| formula | space group | functional | result |
|---|---|---|---|
| Al₂NbHf₃C₂ | P3m1 | r²SCAN | magnetic moment per atom 0.0 μB/atom |
| Ga₅ZnNb₂ | Cmmm | r²SCAN | lowest zone-center optical phonon frequency (negative if imaginary) 73.11 1/cm |
| Ca2MoO5 | C2 | r²SCAN | mean force-constant self-term for Ca 141 N/m; mean force-constant self-term for Mo 723 N/m; mean force-constant self-term for O 216 N/m |
| CsRuS₂O₈ | R-3 | r2SCAN shifted to the HSE06 gap | no(589 nm) 1.79; index of refraction along c at a wavelength of 589 nm 1.75 |